Simulation summary

formula	symmetry	case	functional	remark	result	expt.
iridium (Ir)	P4₂/mnm, #136	-	r2SCAN	-	orbital-resolved DOS at E_F for Ir 5d (eV⁻¹ per Ir atom) 1.16	-
FePd7Cu4	P-3m1	-	r2SCAN	-	mean Bader basin volume V_Bader of Fe 10.2 Å³; mean Bader basin volume V_Bader of Pd 15.7 Å³; mean Bader basin volume V_Bader of Cu 11.1 Å³	-
InAg₃Sr₂Ge₄	P-4m2, #115	-	r2SCAN	-	small-sphere absorption in water over the 400–700 nm range 17 μm²/μm³; small-sphere absorption in water over the 700–1350 nm range 7.3 μm²/μm³	-
CuCaN	P4₂/mmc, #131	-	r2SCAN+SOC	The undoped crystal's own electrons and holes change the coefficient by 10 μV/K or more up to 10¹⁹ per cm³ at 600 K and up to 10²⁰ at 900 K, and the second set's often at heavier doping and lower temperature too. Those values, of which some even have their sign reversed, hang on the gap, and on giving electrons and holes the same relaxation time. r2SCAN usually makes a gap too narrow. HSE06 gives these bands a gap of 1.36 eV	300 K thermoelectric power (TEP) without doping -540 μV/K; 600 K thermoelectric power (TEP) without doping -274 μV/K; 900 K thermoelectric power (TEP) without doping -185 μV/K	-
corundum-type vanadium sesquioxide	R-3c, #167	-	LAK	-	spin magnetic moment of V 1.45 μ_B	ordered moment = 1.2 μB (for V)
ordered Hf₀.₂₅Ti₀.₇₅O₂	Cm, #8	neutral vacancy on the O sublattice (site 5 of 8), supercell size: 36 atoms, reference: pure elements	WC	doubtful: it includes the strain energy of another functional's geometry	ΔE_f 6.16 eV	-
In₂SrSe₄	Fddd, #70	vacancy on the In sublattice, 32h site at (0.09, 0.0, 0.95)	HSE06	further charges may be stable	(−/+) charge transition level above the VBM 1.23 eV; (−/+) charge transition level below the CBM 1.32 eV; (3−/−) charge transition level above the VBM 1.78 eV; (3−/−) charge transition level below the CBM 0.77 eV	-
Ca₆N₂Te₃	I4/mmm, #139	-	r2SCAN+rVV10	-	energy above hull (E_hull) 58 meV atom⁻¹; atomisation energy per atom 4.29 eV atom⁻¹; density 3.85 g/cc; energy of formation including the spin-orbit interaction -1.518 eV atom⁻¹	-
LaNiIr	P-6m2	-	r2SCAN	-	reflectivity at 450 nm 60 %; reflectivity at 550 nm 55 %; reflectivity at 633 nm 60 %; reflectivity at 650 nm 61 %	-
Pd₂ScMg₂	P-3m1, #164	(0001) face, t_film = 11.0 Å	HSE06	doubtful	N(E) within ~0.2 eV of E_F 0.491 states/eV per atom	-
PdRh₃Fe₄	P4/mmm, #123	(110) face	r2SCAN	-	surface energy γ 1.88 J m⁻²	-
YBi(PO4)2	I-4m2	-	r2SCAN	signs depend on the cell's orientation	ionic contribution to the electro-optic coefficient r13 2.65 pm/V; ionic contribution to the electro-optic coefficient r51 0.15 pm/V	-
platinum digermanide (PtGe₂)	Pnnm, #58	-	anisotropic Eliashberg theory in PBEsol	-	anisotropic Eliashberg T_c 0.3 K	-
Ni₄Co₃W	I4/mmm, #139	-	r2SCAN	-	electric field gradient V_zz at W -1.80 ×10²¹ V/m²; EFG asymmetry (W) 0.00; electric field gradient V_zz at Ni -1.87 ×10²¹ V/m²; EFG asymmetry (Ni) 0.34; Ni NQCC (absolute value) 7.31 MHz; highest nuclear quadrupole resonance frequency of nickel 3.73 MHz	-
C49 zirconium disilicide	-	-	r2SCAN with the coupling to phonons	-	Sommerfeld coefficient γ (r2SCAN, SOC-corrected where applicable) 1.79 mJ/(mol K²)	-
indium bismuthide (InBi)	P4/nmm, #129	(110) biaxial strain, ε = +2.4%	mBEEF	-	mean in-plane normal stress in the tension-positive convention 0.931 GPa	-